Calculated properties

| Crystal | Symmetry | Case | Functional | Remark | Result |
|---|---|---|---|---|---|
| monoclinic LaHfNbN3 | P21/m | - | r2SCAN | - | D(EF) 0.31 per eV per atom |
| Pt5PbP | P4/mmm | -2.4% biaxial strain in the (110) plane | SG4 | - | mean atomic volume 15.7 Å³ per atom |
| amorphous Zn30Ga29In22Zr19 oxide | - | - | r2SCAN+rVV10 | a learned potential made the glass | cv (harmonic, 100 K) 0.199 J/g·K; cv (harmonic, 150 K) 0.291 J/g·K; cv (harmonic, 200 K) 0.361 J/g·K; cv (harmonic, 250 K) 0.412 J/g·K; cv (harmonic, 300 K) 0.449 J/g·K; cv (harmonic, 400 K) 0.495 J/g·K |
| monoclinic BaCaVO(PO4)2 | P21/c | - | r2SCAN+U | the magnetic order is undecided | max. atomic moment 0.72 Bohr magnetons; μ_0M_s 0.06 T; energy of the lowest non-ferromagnetic order relative to the ferromagnetic state 0.0 meV per magnetic atom |